Calculated properties

lithium tetrachloroiodate (LiICl4) (P21/c, no. 14)
functional: r2SCAN+rVV10
exfoliation energy without relaxing the layer: 13.6 meV/Å²
layer spacing in the crystal: 5.40 Å
shortest contact between layers: 3.55 Å